Computed values

r2SCAN run on C₃Cr₂Ge₃Nb₄ in C2/c, no. 15 finished: net magnetic moment = 0.0 μB per atom
r2SCAN+U run on F₆MoTl₂ in P3̄m1, no. 164 finished: net magnetic moment = 0.2 μB per atom
r2SCAN run on CoPt₂(101̄0) slab in P6̄2m, no. 189, 6.3 Å thick film finished: net magnetic moment = 1.0 μB per atom
r2SCAN run on Mn3Pt12In in P4/mmm finished: net magnetic moment = 0.9 μB per atom
HSEsol run on In₁₅SbSe₁₆Te₈ in Cm, no. 8 finished: net magnetic moment = 0.0 μB per atom
r2SCAN run on BiCa₂GaO₆ in R3, no. 146 finished: net magnetic moment = 0.0 μB per atom
r2SCAN run on Ti4VCrC6 in P2/m finished: net magnetic moment = 0.0 μB per atom
r2SCANh run on AgMnInTe3 in P1, +3% biaxial strain in the (100) plane finished: net magnetic moment = 0.0 μB per atom
r2SCAN run on Ca₃Cu₂Mn₂P₄ in P3̄m1, no. 164 finished: net magnetic moment = 0.0 μB per atom
r2SCAN+rVV10 run on Hf₅Sb₃Zn in P6₃/mcm, no. 193 finished: net magnetic moment = 0.0 μB per atom
r2SCAN run on BiNi₂O₆Sc in R3, no. 146 finished: net magnetic moment = 0.0 μB per atom
r2SCAN run on Co₁₅Cu₂Y₂ in R3̄m, no. 166 finished: net magnetic moment = 1.3 μB per atom
r2SCAN run on MgSnTi₂ in P4/mmm, no. 123 finished: net magnetic moment = 0.0 μB per atom
r2SCAN run on CaO₅UZn in Pnma, no. 62 finished: net magnetic moment = 0.0 μB per atom
r2SCAN+U+rVV10 run on AgCl₅CuTl₂ in Cmc2₁, no. 36 finished: net magnetic moment = 0.0 μB per atom
r2SCAN+U+rVV10 run on AgCl₈Mn₂ in P1̄, no. 2 finished: net magnetic moment = 0.0 μB per atom
rev-vdW-DF2 run on O₃₂P₈Sb₇Y in Cm, no. 8 finished: net magnetic moment = 0.0 μB per atom
r2SCAN run on HoScNi in Pnma (remark: 4f moments left out) finished: net magnetic moment = 0.0 μB per atom
r2SCAN+U run on CoMo₉Na₂₀O₄₀ in I4̄, no. 82 (remark: the magnetic order is undecided) finished: net magnetic moment = 0.0 μB per atom
r2SCAN+rVV10 run on pseudobrookite MgO₅Ti₂ finished: net magnetic moment = 0.0 μB per atom
TM run on Ti3Cu2In3 in P-62m, +1.6% biaxial strain in the (0001) plane finished: net magnetic moment = 0.1 μB per atom
rMGGAC run on Co₂NbPb in Fm3̄m, no. 225, constrained to the NbCo₂Sn lattice finished: net magnetic moment = 0.7 μB per atom
r2SCAN run on CuSe₄TiZr in Imma, no. 74 finished: net magnetic moment = 0.1 μB per atom
r2SCAN0 run on FeLiO₆SnZr in R3, no. 146 (remark: not the ground state) finished: net magnetic moment = 0.5 μB per atom